## zinc-blende boron nitride, beryllium hopping between interstitial positions, q=+2
DFT (r2SCAN) results
remark: this method missed its lab check
barrier to long-range migration in 3D: 1.92 eV

## WRhYb₂O₆ (C2/m, monoclinic)
r2SCAN+U results
electric field gradient V_zz at Rh: -8.82 ×10²¹ V/m²
electric field gradient asymmetry η at the rhodium nucleus: 0.11
electric field gradient V_zz at W: -29.3 ×10²¹ V/m²
electric field gradient asymmetry η at the tungsten nucleus: 0.18

## Ca₃(BO₃)₂ (tricalcium diborate) (R3̄c, rhombohedral), boron vacancy (V(B))
r2SCAN with HSE06 band edges results
(-/2-) charge transition level above the VBM: 3.06 eV
(-/2-) charge transition level below the CBM: 3.69 eV
(2-/3-) charge transition level above the VBM: 3.14 eV
(2-/3-) charge transition level below the CBM: 3.61 eV

## AlCuNiZr (F4̄3m, cubic), ε_biax = +0.75% in the (001) plane
EAM (force field) results
mean atomic volume: 15 Å³ per atom

## Ge2ON2 (Cmc21), Sb on Ge's site
r2SCAN with HSE06 band edges results
no-phonon line energy for hole trapping by the defect in charge state 0: 3.17 eV
reorganisation energy λ for hole capture by a centre of charge 0: 1.36 eV
average phonon energy for hole capture in charge state 0: 54 meV
lower bound on the HR factor for hole capture at charge 0: 25.4
classical hole capture barrier (q = 0): 0.60 eV
free-to-bound emission peak (radiative hole capture, initial q = 0): 1.81 eV

## PtCo5 (P-62m)
PET-OMat-S (machine-learned potential) results
mean atomic volume: 12 Å³ per atom

## TaHf₅C₆ (C2/m, monoclinic), dilute-limit Cu incorporation
DFT (r2SCAN) results
remark: it replaces C; with a chemical potential of -1.38 eV for the replaced atom
enthalpy of solution from the pure element: 2.31 eV

## 4H-carborundum, vacancy-fluorine pair (V(Si)–Fᵢ)
hybrid DFT (HSE06) results
remark: v_Si–F_i(+1) can rearrange into a lower defect; v_Si–F_i can rearrange into a lower defect; v_Si can rearrange into a lower defect
association energy (Fermi energy at the valence band edge, positive = bound): 3.63 eV